Crystal & Symmetry & Case & Functional & Remark & Result \\
\hline
tetragonal AlBN2 & P-4m2 & -4.5% [100] uniaxial strain & DFT-PBEsol & - & volume 7.8 Å³/atom \\
orthorhombic Cd4HgS4Te & Imm2 & (100)-oriented surface, thickness t = 6.4 Å & r2SCAN+rVV10 & doubtful: it includes the strain energy of another functional's geometry & surface energy 0.49 J/m2 \\
triclinic As2Se5Zr & P-1 & - & r2SCAN+rVV10 & - & volume 27.2 Å³/atom \\
monoclinic Au6GaY & C2/m & - & DFT (r2SCAN) & - & nearest neighbours (Au–Ga) 2.59 Å; nearest neighbours (Au–Au) 2.81 Å; nearest neighbours (Y–Au) 2.89 Å \\
ReO3-type F3Sc & - & substitutional O on the F site (OF) & r2SCAN with HSE06 band edges & - & unpaired electrons (charge +2) 1; unpaired electrons (charge +1) 2; unpaired electrons (charge 0) 1; unpaired electrons (charge -1) 0.00 \\
triclinic Re2SeTe3 & P-1 & - & r2SCAN+rVV10 & - & energy above hull 37 meV/atom; cohesive energy 4.58 eV/atom; density 9.33 g/cm³; formation energy with spin-orbit coupling -0.174 eV/atom \\
ThGeTe & I4/mmm & electrons & HSE06+SOC & - & highest power factor over relaxation time (300 K) 60 ×10¹⁰ W/(m K² s); highest power factor over relaxation time (600 K) 89 ×10¹⁰ W/(m K² s) \\
ottemannite Sn2S3 & Pnma & -1.5% biaxial strain in the (001) plane & r2SCAN+rVV10 & - & lowest optical phonon at the zone centre (negative if imaginary) 34.46 cm⁻¹ \\
tetragonal MnNi6Ta & P4/mmm & - & DFT (r2SCAN) & - & site moments (Ta) -0.06 μB; site moments (Mn) 3.76 μB \\
hexagonal Ba4F6O & P6_3mc & - & DFT (r2SCAN) & - & bulk over shear modulus 5.17; longitudinal sound speed 3.32 km/s; transverse sound speed 1.30 km/s; mean sound speed 1.48 km/s; Debye temperature 162 K; minimum lattice thermal conductivity 0.45 W/(m K) \\
triclinic AgBrCl3In & P1 & - & DFT-PBEsol & - & formation energy -0.85 eV/atom \\
zinc-blende CdTe & F-43m & Na on Cd's site next to a vacancy of Te & hybrid DFT (HSE06) & - & transition level above valence band (+1/-1) 1.28 eV; transition level below conduction band (+1/-1) 0.24 eV \\
hexagonal BaO9Si4 & P-6c2 & - & DFT (r2SCAN) & - & electron mass (in the ab plane) 0.80 m_e; electron mass (along c) 0.44 m_e \\
trigonal BaGaHSn & P3m1 & interstitial H (H_i), equilibrated with the crystal's decomposition phases & r2SCAN with HSE06 band edges & further charges may be stable & formation energy with Fermi level in mid gap 0.78 eV \\
tetragonal Au2BaO8Sr4 & I4/mmm & - & DFT (r2SCAN) & - & shear modulus 38.4 GPa; Young's modulus 102 GPa; Poisson ratio 0.33; density 7.16 g/cm³; hydrostatic bulk modulus 98.5 GPa; universal anisotropy index 2.3 \\
monoclinic Ag4Pt3 & C2/m & - & DFT (r2SCAN) & - & unscreened plasma energy of free electrons 5.48 eV; least unscreened plasma energy over polarisations 4.47 eV; lowest plasmon 22.12 eV; plasmonic quality −ε1/ε2 at 633 nm 0.47; sunlight absorbed by an opaque piece 33 %; daylight through a 10 nm film 26 % \\
amorphous O0.6Y0.4 & - & substitutional Cl on the O site (ClO) & hybrid DFT (HSE06) & this method failed its lab check; a learned potential made the glass; the carrier often lies away from the defect & standard deviation over sites of the transition level above valence band (+1/0) 0.40 eV; standard deviation over sites of the transition level above valence band (0/-1) 0.24 eV; standard deviation over sites of the transition level above valence band (+1/-1) 0.30 eV \\
orthorhombic BiS3Sb & Pnma & - & a photodiode's simulation (drift-diffusion, with HSE06's gap and carriers and r2SCAN's spectrum) & for evenly absorbed light, since the calculation absorbs none & photodiode bandwidth 0.79 GHz; saturation current density 821.2 A/cm² \\
rhombohedral FIrS & R3m & - & r2SCAN+rVV10 & - & electron density of states mass 7.4 m_e; effective density of conduction states at 300 K 5.1e+20 per cm³; distance to the next conduction band 1.02 eV; hole mass 1.0 m_e; hole density of states mass 2.0 m_e; effective density of valence states at 300 K 7.1e+19 per cm³ \\
cubic BeCd3Se4 & P-43m & conduction electrons & HSE06+SOC & - & Seebeck coefficient at 600 K (doping 1e+18 per cm³) -340 μV/K; Seebeck coefficient at 600 K (doping 1e+19 per cm³) -159 μV/K; Seebeck coefficient at 600 K (doping 1e+20 per cm³) -48 μV/K \\
trigonal Ba2K3N & P-3m1 & - & DFT (r2SCAN) & - & contrast of the reflectance between polarisations at 633 nm 27 points; mean ε2 of the transitions between bands from 800 to 2500 nm 8.5; mean absorption of a small sphere in water from 700 to 1350 nm 42.4 μm² per μm³; mean absorption of a small sphere in water from 400 to 700 nm 29.2 μm² per μm³ \\
tetragonal Bi2O6Sr & P4_2/mnm & spin polarization neglected & DFT (r2SCAN) & - & formation energy -1.37 eV/atom \\
monoclinic AgGdS3Yb & C2/m & - & DFT (r2SCAN) & - & sizes of spin moments (with spin-orbit coupling, Gd) 6.95 μB \\
orthorhombic Al4GaP5 & Imm2 & P-on-Ga antisite (PGa) & r2SCAN with HSE06 band edges & - & emission width at 300 K (hole capture at charge +1) 0.29 eV \\